{"formula": "Pm-3m LaPd3(110) on Pnma SrY2O4(001)", "xc": "r²SCAN+rVV10", "shortest distance across [Å]": 2.25, "interface dipole [eV]": 1.17}
{"formula": "Ca2SiS4", "sg": "P21/m", "case": "on the lattice of Sr2SiS4", "xc": "HSE06", "remark": "doubtful", "hole mass (harmonic mean over directions) [m_e]": 0.930}
{"formula": "Nb4C3S2", "sg": "P-3m1", "case": "spin-orbit: if heavy", "xc": "r²SCAN with the coupling to phonons", "Sommerfeld coefficient γ in r2SCAN, with any correction for spin-orbit coupling [mJ/(mol K²)]": 5.62}
{"formula": "film of cubic C(111) on TeO3(0001), fit 2", "xc": "r²SCAN+rVV10", "shortest distance across [Å]": 1.37}
{"formula": "GaAlSe2", "sg": "I4/mcm", "xc": "r2SCAN", "remark": "has imaginary modes", "most imaginary phonon frequency [cm-1]": -60, "highest phonon frequency [cm-1]": 422}
{"formula": "ZrRh0.75Co0.25P", "sg": "Pnma", "case": "random substitutional alloy", "xc": "r2SCAN", "volume [Å³/atom]": 14.9}
{"formula": "FrCaAlF6", "sg": "Imma", "xc": "r2SCAN", "electron mass (along a) [m_e]": 0.47, "electron mass (along b) [m_e]": 0.48, "electron mass (along c) [m_e]": 0.49}
{"formula": "TiNbIn", "sg": "I4mm", "xc": "HSE06", "formation energy [eV/atom]": -0.07}
{"formula": "SrAu2S2", "sg": "I41/amd", "case": "Cl on S's site, in the growth that favours it most", "xc": "r²SCAN+rVV10 with HSE06 band edges", "formation energy with Fermi level at valence band top (charge +1) [eV]": 1.08, "formation energy with Fermi level at valence band top (charge -1) [eV]": 3.44}
{"formula": "ordered Ga0.125Al0.875N", "sg": "Cm", "case": "holes in the valence band", "xc": "r²SCAN with spin–orbit coupling", "Seebeck coefficient at 600 K (doping 1e+18 per cm³) [μV/K]": 675, "Seebeck coefficient at 600 K (doping 1e+19 per cm³) [μV/K]": 478, "Seebeck coefficient at 600 K (doping 1e+20 per cm³) [μV/K]": 288, "Seebeck coefficient at 600 K (doping 1e+21 per cm³) [μV/K]": 148}
{"formula": "SrTi2H6", "sg": "P-1", "xc": "r2SCAN", "magnetic moment [μB/atom]": 0.00}
{"formula": "Zn4(P2Se6)3", "sg": "C2/m", "xc": "r²SCAN+rVV10", "energy above hull [meV/atom]": 9, "cohesive energy [eV/atom]": 3.01, "density [g/cm³]": 4.33}